Simulation summary

Compound, Symmetry, Theory, Result
RuNi4, #71, vdW-DF2, unit cell volume 123.9 Å³; number of atoms in the cell 10; volume per atom 12.39 Å³
Ag5AuIn2, #139, r²SCAN, unit cell volume (16 atoms) 293.7 Å³
alpha-Sn, -, LDA, unit cell volume 274.5 Å³; number of atoms in the cell 8; volume per atom 34.31 Å³
LuHfGe4, #6, r²SCAN, unit cell volume 112.9 Å³; number of atoms in the cell 6; volume per atom 18.82 Å³